Simulation summary

r²SCAN run on tetragonal V2NiRh9 (space group P4/mmm, No. 123) finished: average QTAIM atomic volume of V = 9.0 Å³, average QTAIM atomic volume of Ni = 10.6 Å³, average QTAIM atomic volume of Rh = 14.6 Å³
r²SCAN run on monoclinic AmSeS (space group P21/c, No. 14) finished: average QTAIM atomic volume of Am = 19.7 Å³, average QTAIM atomic volume of Se = 23.0 Å³, average QTAIM atomic volume of S = 24.9 Å³
r2SCAN+rVV10 run on rhombohedral MgIn2SnBr6 (space group R3, No. 146) finished: average QTAIM atomic volume of Mg = 6.0 Å³, average QTAIM atomic volume of In = 33.4 Å³, average QTAIM atomic volume of Sn = 22.7 Å³, average QTAIM atomic volume of Br = 37.8 Å³
r2SCAN+rVV10 run on monoclinic TlYGeS4 (space group P21/m, No. 11) finished: average QTAIM atomic volume of Tl = 30.0 Å³, average QTAIM atomic volume of Y = 14.8 Å³, average QTAIM atomic volume of Ge = 11.9 Å³, average QTAIM atomic volume of S = 28.8 Å³
r²SCAN run on TaPd4In (space group C2/m) finished: average QTAIM atomic volume of Ta = 13.5 Å³, average QTAIM atomic volume of Pd = 16.9 Å³, average QTAIM atomic volume of In = 15.2 Å³
r2SCAN+rVV10 run on AgNO2 (space group Imm2) finished: average QTAIM atomic volume of Ag = 18.1 Å³, average QTAIM atomic volume of N = 8.7 Å³, average QTAIM atomic volume of O = 12.2 Å³
r²SCAN run on CaP7 (space group P21/c) finished: average QTAIM atomic volume of Ca = 14.2 Å³, average QTAIM atomic volume of P = 21.5 Å³
r²SCAN run on tetragonal Y5Ag4Zn (space group P4/mmm, No. 123) finished: average QTAIM atomic volume of Y = 17.3 Å³, average QTAIM atomic volume of Ag = 30.4 Å³, average QTAIM atomic volume of Zn = 27.8 Å³
r2SCAN+rVV10 run on orthorhombic BaYNiSe3 (space group Cmcm, No. 63) finished: average QTAIM atomic volume of Ba = 26.4 Å³, average QTAIM atomic volume of Y = 14.7 Å³, average QTAIM atomic volume of Ni = 14.5 Å³, average QTAIM atomic volume of Se = 31.9 Å³
r²SCAN run on monoclinic Sr8AuIn2 (space group C2/m, No. 12) finished: average QTAIM atomic volume of Sr = 28.1 Å³, average QTAIM atomic volume of Au = 69.0 Å³, average QTAIM atomic volume of In = 72.0 Å³
r2SCAN+U run on rhombohedral Ag4Mn3O8 (space group R32, No. 155) finished: average QTAIM atomic volume of Ag = 17.1 Å³, average QTAIM atomic volume of Mn = 6.8 Å³, average QTAIM atomic volume of O = 11.0 Å³
r²SCAN run on LaY2Au (space group Pnma) finished: average QTAIM atomic volume of La = 30.6 Å³, average QTAIM atomic volume of Y = 26.4 Å³, average QTAIM atomic volume of Au = 39.9 Å³